| Compound | Symmetry | Case | Theory | Remark | Result |
|---|---|---|---|---|---|
| 2H-AlN | - | lanthanum substitutional on aluminum | r2SCAN with HSE06 band edges | further charges may be stable | ZPL (e⁻ capture at q = +1) 4.70 eV; Franck-Condon shift d_FC for capture of an electron by a center of charge +1 0.68 eV; mean phonon energy ħω for electron capture at q = +1 69 meV; lower bound on the Huang–Rhys factor S for electron capture in charge state +1 9.9; classical activation energy for non-radiative electron capture by a centre of charge +1 5.97 eV; luminescence band maximum for radiative capture of an electron by the defect with charge +1 4.02 eV |
| orthorhombic Sc2W3O12 | - | vanadium substitutional on scandium | r2SCAN with HSE06 band edges | - | ZPL (e⁻ capture at q = +1) 3.02 eV; Franck-Condon shift d_FC for capture of an electron by a center of charge +1 0.75 eV; mean phonon energy ħω for electron capture at q = +1 100 meV; lower bound on the Huang–Rhys factor S for electron capture in charge state +1 7.4; classical activation energy for non-radiative electron capture by a centre of charge +1 1.74 eV; luminescence band maximum for radiative capture of an electron by the defect with charge +1 2.28 eV |
| Cu2MgO4 | I41/a | copper self-interstitial | r2SCAN with HSE06 band edges | further charges may be stable | no-phonon line energy for hole trapping by the defect in charge state +1 1.29 eV; Franck–Condon relaxation energy on hole trapping by the +1 charge state 0.22 eV; average phonon energy ⟨ħω⟩ for hole trapping at a defect of charge +1 36 meV; lower bound on the electron–phonon coupling strength (Huang–Rhys S) for hole capture at defect charge +1 6.1; classical barrier height E_b for nonradiative h⁺ capture at q = +1 1.27 eV; emission maximum assuming radiative hole capture by a center of charge +1 1.06 eV |
| clinoenstatite-type MgGeO3 | - | iron substitutional on magnesium, site multiplicity 4, Wyckoff letter e, coordinates 0 0.09 0.25 | r2SCAN with HSE06 band edges | - | no-phonon line energy for hole trapping by the defect in charge state 0 2.94 eV; Franck–Condon relaxation energy on hole trapping by the 0 charge state 0.77 eV; average phonon energy ⟨ħω⟩ for hole trapping at a defect of charge 0 81 meV; lower bound on the electron–phonon coupling strength (Huang–Rhys S) for hole capture at defect charge 0 9.4; classical barrier height E_b for nonradiative h⁺ capture at q = 0 1.54 eV; emission maximum assuming radiative hole capture by a center of charge 0 2.18 eV |
| KNaLaNbO5 | P4/nmm | Mg on Na's site | r2SCAN with HSE06 band edges | further charges may be stable | no-phonon line energy for hole trapping by the defect in charge state 0 4.02 eV; Franck–Condon relaxation energy on hole trapping by the 0 charge state 1.12 eV; average phonon energy ⟨ħω⟩ for hole trapping at a defect of charge 0 70 meV; lower bound on the electron–phonon coupling strength (Huang–Rhys S) for hole capture at defect charge 0 16.0; classical barrier height E_b for nonradiative h⁺ capture at q = 0 1.88 eV; emission maximum assuming radiative hole capture by a center of charge 0 2.90 eV |
| beta-GaS | - | gallium vacancy defect | r2SCAN+rVV10 with HSE06 band edges | - | no-phonon line energy for hole trapping by the defect in charge state -3 2.05 eV; Franck–Condon relaxation energy on hole trapping by the -3 charge state 0.40 eV; average phonon energy ⟨ħω⟩ for hole trapping at a defect of charge -3 22 meV; classical barrier height E_b for nonradiative h⁺ capture at q = -3 1.71 eV; emission maximum assuming radiative hole capture by a center of charge -3 1.65 eV; emission FWHM at 300 K for hole capture in charge state -3 0.35 eV |
| MgGa4O7 | C2/c | nitrogen substitutional on oxygen, 8f lattice site located at 0.2, 0.44, 0.06 | r2SCAN with HSE06 band edges | further charges may be stable | ZPL (e⁻ capture at q = 0) 2.28 eV; Franck-Condon shift d_FC for capture of an electron by a center of charge 0 1.15 eV; mean phonon energy ħω for electron capture at q = 0 57 meV; lower bound on the Huang–Rhys factor S for electron capture in charge state 0 20.0; classical activation energy for non-radiative electron capture by a centre of charge 0 0.28 eV; luminescence band maximum for radiative capture of an electron by the defect with charge 0 1.13 eV |
| Ca2HfO4 | Pbam | calcium self-interstitial | r2SCAN with HSE06 band edges | further charges may be stable | no-phonon line energy for hole trapping by the defect in charge state +1 4.47 eV; Franck–Condon relaxation energy on hole trapping by the +1 charge state 1.12 eV; average phonon energy ⟨ħω⟩ for hole trapping at a defect of charge +1 58 meV; classical barrier height E_b for nonradiative h⁺ capture at q = +1 2.51 eV; emission maximum assuming radiative hole capture by a center of charge +1 3.35 eV; emission FWHM at 300 K for hole capture in charge state +1 0.67 eV |
| LiBaAs | P-6m2 | iron substitutional on lithium | r2SCAN+rVV10 with HSE06 band edges | - | no-phonon line energy for hole trapping by the defect in charge state 0 1.01 eV; Franck–Condon relaxation energy on hole trapping by the 0 charge state 0.28 eV; average phonon energy ⟨ħω⟩ for hole trapping at a defect of charge 0 20 meV; lower bound on the electron–phonon coupling strength (Huang–Rhys S) for hole capture at defect charge 0 13.9; classical barrier height E_b for nonradiative h⁺ capture at q = 0 0.48 eV; emission maximum assuming radiative hole capture by a center of charge 0 0.73 eV |
| Y2OS2 | P21/c | Mg on Y's site, site 4e at 0.08 0.14 0.32 | r2SCAN with HSE06 band edges | further charges may be stable | ZPL (e⁻ capture at q = 0) 3.14 eV; Franck-Condon shift d_FC for capture of an electron by a center of charge 0 0.78 eV; mean phonon energy ħω for electron capture at q = 0 31 meV; lower bound on the Huang–Rhys factor S for electron capture in charge state 0 25.3; classical activation energy for non-radiative electron capture by a centre of charge 0 1.77 eV; luminescence band maximum for radiative capture of an electron by the defect with charge 0 2.35 eV |
| PrOBr | P4/nmm | zirconium substitutional on praseodymium | r2SCAN+rVV10 with HSE06 band edges | - | no-phonon line energy for hole trapping by the defect in charge state 0 4.04 eV; Franck–Condon relaxation energy on hole trapping by the 0 charge state 0.64 eV; average phonon energy ⟨ħω⟩ for hole trapping at a defect of charge 0 59 meV; lower bound on the electron–phonon coupling strength (Huang–Rhys S) for hole capture at defect charge 0 10.9; classical barrier height E_b for nonradiative h⁺ capture at q = 0 4.50 eV; emission maximum assuming radiative hole capture by a center of charge 0 3.40 eV |
| normal spinel Mg2TiO4 | Fd-3m | Li on Mg's site | r2SCAN with HSE06 band edges | further charges may be stable | ZPL (e⁻ capture at q = 0) 4.99 eV; Franck-Condon shift d_FC for capture of an electron by a center of charge 0 1.07 eV; mean phonon energy ħω for electron capture at q = 0 73 meV; lower bound on the Huang–Rhys factor S for electron capture in charge state 0 14.7; classical activation energy for non-radiative electron capture by a centre of charge 0 3.60 eV; luminescence band maximum for radiative capture of an electron by the defect with charge 0 3.92 eV |